Simulation summary

- In3Ga2AlP6 [P3m1, #156], point defect V_P^× (site 2 of 6), supercell of 36 atoms: r2SCAN (remark: doubtful) net spin magnetisation per cell 1 μB, largest local spin magnetic moment μ_spin 0.111 μB
- AcZnSnH [P3m1, #156]: r2SCAN magnetic moment 0.00 μ_B/atom
- vacancy-ordered double perovskite cesium tellurium iodide: r2SCAN+rVV10 density ρ 4.81 g/cm3, energy relative to competing phases -81 meV atom⁻¹, energy of cohesion 2.37 eV atom⁻¹ [observed: density 4.7 g/cm³ (cubic)]
- BaPbP2S6 [Pc, #7]: r2SCAN average volume per atom 25.4 A^3/atom